{"formula": "AgAlGeS4", "sg": "I-4", "xc": "r²SCAN", "Kurtz–Perry effective second-harmonic generation coefficient dKP [pm/V]": 13.0, "maximum SHG coefficient d for parallel pump and harmonic polarizations [pm/V]": 17.8, "Miller's rule coefficient Δ [pm/V]": 0.166}
{"formula": "BaAgZnBi2", "sg": "I-4m2", "xc": "r2SCAN+rVV10", "occupation n_5p per Ba atom": 6.0, "occupied Ba 5p band centre relative to EF [eV]": -14.17, "occupation n_4d per Ag atom": 9.9, "occupied Ag 4d band centre relative to EF [eV]": -4.85, "occupation n_3d per Zn atom": 10, "occupied Zn 3d band centre relative to EF [eV]": -7.51}
{"formula": "Fe(SeO4)F", "sg": "P-1", "xc": "r2SCAN+U", "TN [K]": 109, "magnetic transition temperature from mean-field theory (MFT) [K]": 201, "Weiss constant θ [K]": -220, "bandwidth of the spin-wave dispersion [meV]": 22, "maximum magnon velocity [km/s]": 11, "lowest magnon velocity [km/s]": 4.2}
{"formula": "V4FeMo3", "sg": "Fmmm", "xc": "HSE", "Debye temperature ΘD from the average sound velocity [K]": 484.1}
{"formula": "Ga4O5", "sg": "R-3m", "xc": "r²SCAN", "formation energy from the elements [eV/atom]": -1.8}
{"formula": "8H perovskite NaBa4Ru3O12", "xc": "r²SCAN", "mean atoms-in-molecules (AIM) charge on Na [e]": 0.87, "mean atoms-in-molecules (AIM) charge on Ba [e]": 1.62, "mean atoms-in-molecules (AIM) charge on Ru [e]": 2.03, "mean atoms-in-molecules (AIM) charge on O [e]": -1.12}
{"formula": "SrHg2F8", "sg": "I422", "xc": "r²SCAN", "average on-site IFC (Sr) [N/m]": 116, "average on-site IFC (Hg) [N/m]": 341, "average on-site IFC (F) [N/m]": 94}
{"formula": "amorphous Te-Se-Ge-Si (19 at.% Se, 14 at.% Ge and 6 at.% Si, balance Te)", "xc": "r2SCAN with HSE06's shift", "remark": "a learned potential made the glass; this method failed a lab check: Tauc gap, between like materials", "calculated Tauc gap [eV]": 0.767}
{"formula": "IrCo4Ag", "sg": "P3m1", "xc": "HSE", "average volume per atom [Å³ per atom]": 14}
{"formula": "SnPbSi2", "sg": "R3m", "xc": "r²SCAN", "bulk modulus [GPa]": 53}
{"formula": "Hf2Ti4Sn3N3", "sg": "C2/c", "case": "119Sn Mössbauer parameters", "xc": "r²SCAN", "average Mössbauer isomer shift (IS) referenced to CaSnO3 or SnO2 [mm/s]": 1.96}
{"formula": "MgMnF4", "sg": "C2/c", "xc": "r2SCAN+U", "magnetic moment per atom [μB/atom]": 0.0}
{"formula": "RbKGaF5", "sg": "Pmmm", "xc": "AM05", "calculated lowest direct bandgap [eV]": 5.886}
{"formula": "Li5SbSe4", "sg": "Immm", "xc": "r²SCAN", "mean atoms-in-molecules (AIM) charge on Li [e]": 0.89, "mean atoms-in-molecules (AIM) charge on Sb [e]": 1.04, "mean atoms-in-molecules (AIM) charge on Se [e]": -1.37}
{"formula": "Ca3Au8Sn3", "sg": "C2/m", "case": "119Sn Mössbauer spectrum", "xc": "r²SCAN", "average Mössbauer isomer shift (IS) referenced to CaSnO3 or SnO2 [mm/s]": 1.87}
{"formula": "K2NiF4-type Sr2MoO4", "case": "applied [110]–[001] shear of +3.6%", "xc": "r²SCAN", "N(E) within ~0.2 eV of EF [states/eV per atom]": 0.336, "E_strained − E_unstrained [meV atom⁻¹]": 3.636, "τ [GPa]": 2.292}